Calculated properties

Task: estimate the PBEsol+U result for 3R-LaCuO₂.
Answer: lowest optical phonon at the zone centre (negative if imaginary) 115.8 cm⁻¹

Task: estimate the r²SCAN + spin-orbit coupling result for osmium digermanide (C2/m, no. 12) (remark: The undoped crystal's own electrons and holes change the coefficient by 10 μV/K or more up to 10²⁰ per cm³ at 300 K, up to 10²⁰ at 600 K and up to 10²¹ at 900 K, and the second set's often at heavier doping and lower temperature too. Those values hang on the overlap, and on giving electrons and holes the same relaxation time. HSE06 gives these bands a gap of 0.22 eV).
Answer: undoped Seebeck coefficient (third, 300 K) -71 μV/K, undoped Seebeck coefficient (third, 600 K) -52 μV/K and undoped Seebeck coefficient (third, 900 K) -40 μV/K

Task: estimate the r²SCAN+rVV10 result for SbAsSe₃ (113) (P2₁/m, no. 11) (Se termination above SbAsSe, Se and Se, from the bulk band edges).
Answer: surface ionization energy 5.21 eV

Q: What does the study of doping limits (r²SCAN+rVV10, against HSE06's band edges) give for AlGePo (R-3m, no. 166)?
A: The n-type doping limit below the conduction-band bottom is -0.276 eV and the p-type doping limit above the valence-band top is -0.63 eV.